Simulation summary

| Formula | Symmetry | Functional | Remark | Total magnetic moment [μB per formula unit] |
|---|---|---|---|---|
| AgSbSe | #12 | r2SCAN+rVV10 | - | 0.00 |
| LaCo2Ga2 | I4/mmm | r2SCAN | - | 0.00 |
| BaClI | #129 | r2SCAN | - | 0.00 |
| HfGe | Pnma | r2SCAN | - | 0.00 |
| NbRb3S8Y3 | #166 | r2SCAN+rVV10 | - | 0.00 |
| C6S8 | #2 | r2SCAN+D4 | - | 0.00 |
| FeGd3Si3 | #12 | PBE+U | another spin order may be lower | 22.06 |
| Br6CrCu2 | #146 | rev-vdW-DF2 | another spin order may be lower | 2.09 |
| Li2O | Fm-3m | r2SCANh | - | 0.00 |
| Th7Rh3 | P63mc | B3LYP | - | 0.00 |
| BCrSi | #63 | r2SCAN | - | 0.00 |
| NbNi6Sb | Pmm2 | r2SCAN | - | 0.00 |